Calculated properties

With DFT (r2SCAN), we obtain for KBiHg2F8 (space group Pmmm) a V/N of 15.3 Å³/atom.
Calculations on monoclinic ordered BeSiAs$_{1.5}$P$_{0.5}$ (space group C2, No. 5) with DFT (r2SCAN) yield a maximum polar LO phonon wavenumber of 575 1/cm.
Calculations on orthorhombic Tm$_2$S$_3$ (space group Pnma, No. 62) with DFT (r2SCAN) yield a mean Bader charge on thulium atoms of 1.97 e and a mean Bader charge on sulfur atoms of -1.31 e.
Calculations on RbTcF8 (space group P4/nmm) with DFT (r2SCAN) (remark: without LO-TO splitting) yield a highest optical phonon frequency at Γ of 646 1/cm.
Calculations on RuZn (space group P4/nmm) with DFT (r2SCAN) yield a Ru-site V$_{zz}$ of -1.32 ×10²¹ V/m², a Ru quadrupolar asymmetry parameter η$_Q$ of 0.00, a Ru NQCC (absolute value) of 14.7 MHz, a highest nuclear quadrupole resonance frequency of ruthenium of 4.41 MHz, a Zn-site V$_{zz}$ of 1.13 ×10²¹ V/m² and a Zn quadrupolar asymmetry parameter η$_Q$ of 0.00.
Calculations on trigonal PtTe$_2$ (space group P-3m1, No. 164) with r2SCAN+rVV10 yield a modulus of elasticity in shear of 35 GPa and a modulus of elasticity in tension of 87 GPa.
With the study of doping limits (r2SCAN, against HSE06's band edges), we obtain for perovskite SrGeO$_3$ an E$_{pin}$(p-type) − E$_{VBM}$ of 0.95 eV and an n-type dopability limit below the conduction-band minimum (CBM) of -1.67 eV.
Calculations on rhombohedral Y$_6$SeO$_{12}$ (space group R-3, No. 148) (600 K) with DFT (r2SCAN) yield a κ$_{ph}$ ∥ a of 2.9 W/m·K, a LTC along the b-axis of 2.9 W/m·K and a lattice thermal conductivity κ$_l$ in the c direction of 3.5 W/m·K.
Calculations on orthorhombic CdIn$_2$P$_2$Te (space group Imm2, No. 44) with r2SCAN+rVV10 yield a mass density of 5.22 g/cm³, an energy relative to the most stable decomposition products of 40 meV atom⁻¹ and a cohesive energy of the solid of 3.07 eV/atom.
With HSE06 + SOC, we obtain for holes in Bi3GaO6 (space group Cmc21) a peak relaxation-time-normalized power factor at 300 K of 13 ×10¹⁰ W/(m K² s), a peak relaxation-time-normalized power factor at 600 K of 22 ×10¹⁰ W/(m K² s) and a peak relaxation-time-normalized power factor at 900 K of 25 ×10¹⁰ W/(m K² s).
Calculations on Mn3CrO8 (space group P63mc) with r2SCAN+U and HSE06 yield a maximum longitudinal piezoelectric coefficient e$_{33}$* of 0.37 C/m², a max. longitudinal piezo coefficient d of 3.6 pC/N, a largest piezoelectric shear constant d of 9.9 pC/N, a magnitude of the hydrostatic piezoelectric coefficient d$_h$ of 1.1 pC/N, a maximum longitudinal piezoelectric voltage coefficient of 20.3 mV m/N and a square of the maximum thickness-mode electromechanical coupling factor of 0.3 %.
With HSE06 + SOC, we obtain for orthorhombic ordered BiTe$_{0.5}$S$_{2.5}$ (space group Cmcm, No. 63) a Seebeck coefficient S$_a$ of the undoped material at 300 K of -519 μV/K, a Seebeck coefficient S$_a$ of the undoped material at 600 K of -342 μV/K, a Seebeck coefficient S$_a$ of the undoped material at 900 K of -259 μV/K, an intrinsic b-axis thermopower at 300 K of 563 μV/K, an intrinsic b-axis thermopower at 600 K of 326 μV/K and an intrinsic b-axis thermopower at 900 K of 258 μV/K.